First-principles data

When TiMoC2 [P63/mmc] is calculated with DFT (PBEsol), the conventional cell volume (8 atoms) is 79.12 Å³ and the volume per atom is 9.890 Å³.
When tetragonal Ce1 O4 Si1 [I4₁/amd, tetragonal] is calculated with r2SCAN meta-GGA, the unit cell volume (Z = 4) is 305.0 Å³.